DFT results

| Compound | Space group | Case | Theory | Result |
|---|---|---|---|---|
| BaCdMgPd | R3m | - | r²SCAN | volume 28 Å³ per atom |
| Ca2Ga4MnPt3 | P-4m2 | - | r²SCAN | mean Bader charge (Ca) 1.44 e; mean Bader charge (Mn) 0.54 e; mean Bader charge (Pt) -1.48 e; mean Bader charge (Ga) 0.26 e |
| CoIn3Sc3Sn2 | P-62m | - | r²SCAN | states at the Fermi level per eV per atom of its element (Sc 3d) 0.63; states at the Fermi level per eV per atom of its element (Co 3d) 0.34; states at the Fermi level per eV per atom of its element (In 5s) 0.023; states at the Fermi level per eV per atom of its element (In 5p) 0.13; states at the Fermi level per eV per atom of its element (Sn 5s) 0.010; states at the Fermi level per eV per atom of its element (Sn 5p) 0.094 |
| poitevinite (CuSO4·H2O) | - | - | r²SCAN | magnetic moment 0.0 μB per atom |
| AgIn2Sc | P4/mmm | - | r²SCAN | colour CIELAB (L*) 80; colour CIELAB (a*) -2; colour CIELAB (b*) 6; colour CIELAB (C*) 7 |
| rock-salt CZr | - | [111] axis strained uniaxially by +2% | HSE | lowest optical phonon at the zone centre (negative if imaginary) 386.2 cm⁻¹ |
| S3Ta2 | P21/m | - | r²SCAN | resistivity times mean free path along worst axis 76.8 ×10⁻¹⁶ Ω m² |
| La2O4Zn | Pnma | evaluated at temperature T = 300 K | r²SCAN | cubic forces at classical thermal displacements percent of harmonic 17; four phonon percent of heat carrying phonons scattering 7; tunnelling percent of conductivity 10 |
| Ba3Cu2F2O4 | I4/mmm | - | r2SCAN+U | mean Bader charge (Ba) 1.58 e; mean Bader charge (Cu) 1.05 e; mean Bader charge (O) -1.28 e; mean Bader charge (F) -0.87 e |
| AgC8V15 | Cm | - | r²SCAN | bulk modulus 218 GPa |
| H8Mg5O9 | P-3m1 | - | r2SCAN+rVV10 | formation energy -2.0 eV per atom |
| CeRu2Sm2 | C2/c | - | r²SCAN | formation energy -0.4 eV per atom |
| ordered Mg0.2Cd0.8Se | I-4 | - | r2SCAN+rVV10 | electron density of states mass 0.13 m_e; effective density of conduction states at 300 K 1.2e+18 per cm³; distance to the next conduction band 3.41 eV; hole mass 0.87 m_e; hole density of states mass 2.3 m_e; effective density of valence states at 300 K 8.9e+19 per cm³ |
| Pt3GeBi2 | Cmcm | - | r²SCAN | permittivity at 633 nm (ε1) -13; permittivity at 633 nm (ε2) 19 |
| Ge2Ir2TaV | P-4m2 | - | r²SCAN | volume 17 Å³ per atom |
| BaSc2O(BO3)2 | R32 | - | r2SCAN shifted to the HSE06 gap | refractive index at long wavelengths 1.61; electronic permittivity 2.58; refractive index at 589 nm 1.63; birefringence at long wavelengths 0.016; birefringence at 589 nm 0.018; Abbe number 46 |